beta-Sn in I4₁/amd, #141 by GFN1-xTB (tight binding) → volume of the unit cell 88.91 Å³, number of atoms in the cell 4